First-principles data

hybrid DFT (HSE06) run on baddeleyite (zirconia), fluorine-calcium pair (F(i)–Ca(Zr)) (remark: Ca_Zr–F_i(-1) can rearrange into a lower defect; the host may rearrange around Ca_Zr–F_i(-1); Ca_Zr–F_i can rearrange into a lower defect) finished: total magnetic moment in charge state -1 = 0 μB
r²SCAN+rVV10 run on hexagonal NdGa2(0001) on cubic Pd3Sn(111) finished: W_sep = 2.78 J/m^2, shortest nearest-neighbor distance across the interface = 2.76 Å, Φ(NdGa2) − Φ(Pd3Sn) = -1.25 eV
DFT (PBEsol) run on cubic cadmium mercury sulfide (CdHg3S4) (No. 215), same cell size and shape as MgHg3S4 finished: speed of sound (longitudinal, polycrystalline) = 3.514 km s⁻¹, polycrystalline transverse sound velocity = 1.427 km s⁻¹, θD^el = 165.2 K
hybrid DFT (HSE06) run on hexagonal La2O9Si3 (No. 176), (10-11) surface, top layer SiO, then O, from the bulk band edges finished: surface ionization energy = 7.46 eV
r²SCAN with HSE06 band edges run on AgCuIn2S4 (I-42m), In vacancy finished: (2+/+) charge transition level above the VBM = 0.10 eV, (2+/+) charge transition level below the CBM = 0.98 eV
DFT (r2SCAN) run on rhombohedral AlNa3O12S3 (No. 148) finished: 3p-projected electron count per Al site in the occupied bands = 0.8, VBM-referenced center of mass of the occupied Al 3p partial DOS = -6.77 eV, 3p-projected electron count per S site in the occupied bands = 1.2, VBM-referenced center of mass of the occupied S 3p partial DOS = -6.09 eV, 2p-projected electron count per O site in the occupied bands = 4.9, VBM-referenced center of mass of the occupied O 2p partial DOS = -2.77 eV
DFT (r2SCAN) run on monoclinic lanthanum scandium zirconium arsenide (La2ScZrAs4) (No. 10) finished: interband ε2 at 0.5 eV = 2.2, interband ε2 at 0.75 eV = 0.96, interband ε2 at 1 eV = 2.0, interband ε2 at 1.25 eV = 6.6, interband ε2 at 1.5 eV = 6.9, interband ε2 at 2 eV = 12
DFT (PBEsol) run on Zr3Nb2WN6 (P3m1) finished: lowest optical phonon frequency at Γ (imaginary shown as negative) = 60.77 cm⁻¹, phonon-limited basal-plane resistivity at 300 K = 58.88 μΩ·cm, c-axis electron-phonon resistivity at 300 K = 141.5 μΩ·cm, electron-phonon coupling constant λ = 0.544, average distance an electron travels between collisions at 300 K = 2.890 nm